Formula & Symmetry & System & Method & Remark & Result \\
\hline
Ta3Ir12Ge2 & C222 & (010) surface & PBEsol & - & work function φ 4.57 eV \\
La2Sc2Ge2C & I4/mmm, No. 139 & - & r2SCAN & - & CIELAB lightness L* 69; a* value 2; CIE 1976 b* coordinate 3; colour coordinate C* (CIELAB) 4 \\
La2MgRuO6 & R-3, No. 148 & - & r2SCAN & - & mean combined spin moment of each Ru atom and the polarization it induces 2 μB \\
Sc4BiP3 & P63/mmc, No. 194 & - & r2SCAN & - & phosphorus 3p band centre (filled states only, Fermi level at zero) -3.05 eV \\
La8Ge5Sb & I-4, No. 82 & - & r2SCAN & - & C16 2.3 GPa \\
Yb(OH)2Cl & P21/m, No. 11 & - & r2SCAN+rVV10 & - & first-neighbor distance r(O–H) 0.97 Å; first-neighbor distance r(Yb–O) 2.28 Å; first-neighbor distance r(H–Cl) 2.46 Å \\
KLaTe2(0001) [R-3m] covered by Ti2InN(0001) [P63/mmc] & - & - & r2SCAN+rVV10 & this method failed a lab check: work of separation & work of separation per unit area 0.274 J m-2 \\
NiAg3Au12 & P4/mmm, No. 123 & - & r2SCAN & - & Ni-site μ_spin magnitude (incl. SOC) 0.38 μB \\
WO3 & P21/c, No. 14 & Zn interstitial defect, at the defect's most favorable μ limit & r2SCAN with HSE06 band edges & further charges may be stable & formation energy E_f of the defect with charge +2 for a Fermi level at the top of the valence band -4.76 eV; formation energy E_f of the defect with charge +1 for a Fermi level at the top of the valence band -1.74 eV; formation energy E_f of the defect with charge 0 for a Fermi level at the top of the valence band 1.33 eV \\
CuFeCrO4 & P4122, No. 91 & - & r2SCAN+U & - & incompressibility 177 GPa \\
GeCl2 & C2/c, No. 15 & - & r2SCAN+rVV10 & - & germanium 4s occupation number per atom 1.9; VBM-referenced center of mass of the occupied Ge 4s partial DOS -5.79 eV; germanium 4p occupation number per atom 1.6; chlorine 3p occupation number per atom 5.3; VBM-referenced center of mass of the occupied Cl 3p partial DOS -2.70 eV \\
Pb4SnF10 & R-3m & - & r2SCAN & - & first-neighbor distance r(Sn–F) 2.50 Å; first-neighbor distance r(Pb–F) 2.56 Å \\